DFT results

Calculations on GaSI in Pca21 with DD-RSH-CAM with spin-orbit coupling yield a calculated energy by which the lowest direct gap exceeds the band gap with the DD-RSH-CAM functional of 0.00 eV.
With DD-RSH-CAM with spin-orbit coupling, we obtain for Ca$_{2}$PbS$_{3}$ in Cmcm a calculated energy by which the lowest direct gap exceeds the band gap with the DD-RSH-CAM functional of 0.00 eV.
With DD-RSH-CAM with spin-orbit coupling, we obtain for ScSbS$_{3}$ in Pnma a calculated energy by which the lowest direct gap exceeds the band gap with the DD-RSH-CAM functional of 0.07 eV.
With DD-RSH-CAM with spin-orbit coupling, we obtain for Ge(SeO3)2 in P-3 a calculated energy by which the lowest direct gap exceeds the band gap with the DD-RSH-CAM functional of 0.15 eV.
Calculations on Al$_{2}$Si$_{2}$O$_{7}$ in C2/c with DD-RSH-CAM yield a calculated energy by which the lowest direct gap exceeds the band gap with the DD-RSH-CAM functional of 0.00 eV.
With DD-RSH-CAM with spin-orbit coupling, we obtain for Nowotny–Juza LiCdP a calculated energy by which the lowest direct gap exceeds the band gap with the DD-RSH-CAM functional of 0.00 eV.
Calculations on LaBi$_{3}$Ti$_{3}$O$_{12}$ in Pc with DD-RSH-CAM with spin-orbit coupling yield a calculated energy by which the lowest direct gap exceeds the band gap with the DD-RSH-CAM functional of 0.27 eV.